Computed values

r²SCAN predicts that BaPtCm2O5 (#127) has a heat of formation of -2.79 eV/atom.